- tetragonal Ba2 O4 Sc1 (I4/mmm, tetragonal): Meep, on r²SCAN WGP extinction ratio at 365 nm 0.0 dB, wire-grid transmission for the passed polarisation at 365 nm 96 %
- rhombohedral Co2 Cu1 Ni4 (R-3m, rhombohedral): Meep, on r²SCAN WGP extinction ratio at 365 nm 26.1 dB, wire-grid transmission for the passed polarisation at 365 nm 71 %